Calculations on $\mathrm{F_{Cl}}$ in TaI$_{2}$Cl$_{2}$ (Immm) (chemical potentials set by the host's decomposition products) with r2SCAN+rVV10 with HSE06 band edges yield a defect formation energy at mid-gap of 0.09 eV.

Calculations on Te on Zn's site in CdZnTe2 (Cm) (site 2a at 0.49 0 0.49) with r2SCAN+rVV10 with HSE06 band edges yield an unpaired-electron count n$_{unp}$ at a net charge of +2 of 0.00, an unpaired-electron count n$_{unp}$ at a net charge of +1 of 1, an unpaired-electron count n$_{unp}$ at a net charge of 0 of 0.00, an unpaired-electron count n$_{unp}$ at a net charge of -1 of 1 and an unpaired-electron count n$_{unp}$ at a net charge of -2 of 0.00.

With r2SCAN with HSE06 band edges, we obtain for $\mathrm{Ho_{In}}$ in CuIn$_{2}$PS$_{2}$ (I$\bar{4}$m2) (at the chemical potential limit most favorable to the defect) a charge-state 0 formation energy (E$_{F}$ at the VB maximum) of 1.44 eV.

With r2SCAN+rVV10, we obtain for Zn(IO$_{3}$)(OH) (Cc) a calculated smallest direct gap including spin–orbit coupling (SOC) of 4.01 eV.